First-principles data

Formula  Space group  Functional  ρ<sub>ph</sub>(300 K) along the most conductive axis [μΩ cm]
Sc4GaGe3O4  P3m1  DFT (r2SCAN)  34.03